Calculated properties

crystal & space group & method & effective density of states at the valence band edge at 300 K [cm^-3] & splitting between the top valence band and the next same-spin band [eV] & magnitude of the VBM offset between spin channels [eV] \\
\hline
Li4PtCrO6 & C2 & r2SCAN & 1e+20 & 0.13 & 0.29 \\
Tl$_2$Co(H$_2$P$_2$O$_7$)$_2$·2H$_2$O & P$\bar{1}$ & r2SCAN+U & 8.6e+20 & 0.04 & 0.57 \\
Pu$_2$UNa$_2$S$_6$ & C2/m & r2SCAN+rVV10 & 1.2e+20 & 0.32 & 2.06 \\
Ba$_5$As$_3$O$_{12}$S & P2$_1$/m & r2SCAN & 1.6e+20 & 0.21 & 0.33 \\